DFT results

compound  symmetry  system  functional  remark  result
Fe2Co3Pt3  Pmmm  -  r2SCAN+SOC  -  spin magnetisation 1.47 T
monoclinic wolframite ScNbO4  -  -  r²SCAN  -  mean Bader charge (Sc) 2.16 e; mean Bader charge (Nb) 2.88 e; mean Bader charge (O) -1.26 e
Ti5Mn3  P4/mmm, #123  -  r²SCAN  -  shear modulus 38.7 GPa; Young's modulus 105 GPa; Poisson ratio 0.36; density 5.81 g/cm³; hydrostatic bulk modulus 122 GPa; universal anisotropy index 2.4
cubic CoSi2 (111) with a tetragonal Nb4O5 (201) overlayer  -  -  r2SCAN+rVV10  -  work of separation 1.79 J/m²; shortest distance across 1.75 Å; contact potential -1.33 eV
La5Ni2Cu  I4/mcm, #140  -  r²SCAN  -  nearest neighbours (Ni–Ni) 2.66 Å; nearest neighbours (La–Ni) 2.92 Å; nearest neighbours (La–Cu) 3.27 Å
Nb3Pd2Cu  P4/mmm, #123  -  r²SCAN  -  wavelength (dip in reflectance) 450 nm; reflectance (dip in reflectance) 49 %
Ca2LaYTe4  P2/m, #10  -  r2SCAN+rVV10  -  permittivity at 633 nm (ε1) 3.1; permittivity at 633 nm (ε2) 2.0
amorphous Si50Y29La21 oxide  -  -  r2SCAN+rVV10  a learned potential made the glass; this method failed its lab check; its conductivities tend to be low  Allen-Feldman thermal conductivity (100 K) 0.383 W/(m K); Allen-Feldman thermal conductivity (150 K) 0.503 W/(m K); Allen-Feldman thermal conductivity (200 K) 0.582 W/(m K); Allen-Feldman thermal conductivity (250 K) 0.637 W/(m K); Allen-Feldman thermal conductivity (400 K) 0.731 W/(m K); Allen-Feldman thermal conductivity (500 K) 0.764 W/(m K)
Ti5Ta4Nb2  P-1, #2  -  r²SCAN  -  magnetic moment 0.06 μB per atom
ordered In0.25Al0.75P0.75As0.25  Pmm2, #25  -  r²SCAN  -  formation energy -0.61 eV per atom
Ti2V4O9(0001)  P-3c1, #165  -  r2SCAN+U  -  adsorption energy of NH3 on a metal or metalloid ion -0.98 eV
SrCaZnP2  Cmc21, #36  C_P center, site 4a: 0 0.17 0.73  r2SCAN with HSE06 band edges  further charges may be stable  unpaired electrons (charge 0) 1; unpaired electrons (charge -1) 0.00
BaSnS3  Pnma, #62  V_Sn center  r2SCAN+rVV10 with HSE06 band edges  -  transition level above valence band (+2/0) 0.86 eV; transition level below conduction band (+2/0) 0.82 eV; transition level above valence band (0/-2) 1.49 eV; transition level below conduction band (0/-2) 0.20 eV
YSc5S6(010)  C2/m, #12  11.0 Å thick film  GGA-PBEsol  doubtful  density of states within about 0.2 eV of the Fermi level 0.435 states/eV per atom
amorphous SiBAlOx (Si:B:Al = 50:45:5)  -  -  r2SCAN+rVV10  a learned potential made the glass; the cells have voids  electronic dielectric constant 2.17; static dielectric constant 3.79
Cu3Zn(P2O7)2  P21/c  -  HSE  -  sizes of the largest moments within atomic spheres (Cu) 0.80 μB